First-principles data

Calculations on SrAl<sub>2</sub>Cl<sub>8</sub> in P2/c, monoclinic with r²SCAN+rVV10 yield a heat capacity at 50 K and constant volume of 96 J/(mol K), a heat capacity at 100 K and constant volume of 166 J/(mol K), a heat capacity at 200 K and constant volume of 223 J/(mol K), a heat capacity at 298 K and constant volume of 246 J/(mol K), a heat capacity at 600 K and constant volume of 266 J/(mol K) and a heat capacity at 1000 K and constant volume of 272 J/(mol K).